Ti4ZnRh (P4/nmm) by r²SCAN → cell volume 188.2 Å³, number of formula units Z 2
Ag2NiAl3 (P4/mmm) by HSE12s → volume of the conventional unit cell (6 atoms) 89.36 Å³
Al2Ga2InP5 (R3m, No. 160) by GGA-PBE → volume of the unit cell (hexagonal axes, 30 atoms) 660.5 Å³
HfO4Ti (P2_1/c, No. 14) by r²SCAN → unit cell volume (24 atoms) 283.2 Å³